| Formula | Symmetry | Method | Remark | Energy to give off solid S [eV per S atom] |
|---|---|---|---|---|
| La5AgS8 | I-4 | DFT-r2SCAN | the crystal is unstable | -0.17 |